Fm-3m Al(111) on P6/mmm LaCu2(0001); r2SCAN+rVV10; work of separation: 2.63 J/m²; minimum distance across the interface d$_{min}$: 2.38 Å; work function of Al minus that of LaCu$_2$: -0.22 eV
H-type La2Si2O7 (space group P-1); DFT-r2SCAN; bulk modulus under hydrostatic loading: 81.0 GPa
ZnIn$_2$Se$_2$S$_2$ (space group P1); r2SCAN and r2SCAN+rVV10; electronic dielectric constant: 6.23; vibrational part of the static dielectric constant: 3.37; RI: 2.50; Δn: 0.036; below-bandgap Fresnel reflectance: 0.183; optical polarizability: 26.8 Å³ per formula unit
K2NiF4-type Ca$_2$GeO$_4$; DFT-r2SCAN; electron eff. mass (ab plane): 0.40 m0; electron effective mass along c: 0.63 m0
La$_2$Sn$_2$O$_7$ (100)/Cu$_2$ZnSnS$_4$ (001) heterojunction; r2SCAN+rVV10 with HSE06 band edges; valence band lineup (La$_2$Sn$_2$O$_7$ measured from Cu$_2$ZnSnS$_4$): -1.87 eV; conduction band lineup (La$_2$Sn$_2$O$_7$ measured from Cu$_2$ZnSnS$_4$): 1.24 eV
LaPuCl$_6$ (space group P$\bar{6}$); r2SCAN+rVV10; electron effective mass m*: 14.00 m0
SbB$_4$As$_3$O$_{16}$ (space group I$\bar{4}$); r2SCAN0; ΔE$_f$: -1.83 eV atom⁻¹
Ba$_3$Sc$_2$Ir$_2$O$_{12}$ (space group Pn$\bar{3}$m); DFT-r2SCAN; ΔE$_f$: -2.39 eV atom⁻¹